Compound, Space group, Functional, Cell volume V (hexagonal axes) [Å³], Number of atoms in the cell
La15Al16O48, No. 155, r²SCAN, 2605, 237